Calculated properties

Compound	Space group	Theory	ΔE_hull [meV atom⁻¹]	Cohesive energy of the solid [eV per atom]	Theoretical density [g/cm³]	Formation enthalpy with spin-orbit coupling [eV per atom]
NaCuHfSe3	Pnma	r2SCAN	0.0	4.38	6.24	-1.228